Computed values

We ran DFT (r2SCAN) on Sn2Mn3Li3 [C2/m] and found that its unit-cell volume is 271.8 Å³, its number of atoms in the cell is 16 and its volume per atom is 16.99 Å³.

We ran PBE+D3(BJ) on SnPbBr6 [R3] and found that its unit-cell volume (hexagonal axes) is 817.5 Å³, its number of atoms in the cell is 24 and its volume per atom is 34.06 Å³.

When Nb2CaSr3O9 [P-3m1] is calculated with DFT-PBE, the unit-cell volume (15 atoms) is 218.7 Å³ and the volume per atom is 14.58 Å³.

We ran r2SCAN+rVV10 on MnTe2 [Fd-3m] and found that its unit-cell volume is 1301 Å³, its number of atoms in the cell is 48 and its volume per atom is 27.10 Å³.